Calculated properties

Na6RhF12 (No. 2)
functional: DFT (r2SCAN)
4d-projected electron count per Rh site in the occupied bands: 6.4
normalized first moment of the occupied Rh 4d projected density of states about the VBM: -4.50 eV
2p-projected electron count per F site in the occupied bands: 5.6
normalized first moment of the occupied F 2p projected density of states about the VBM: -2.21 eV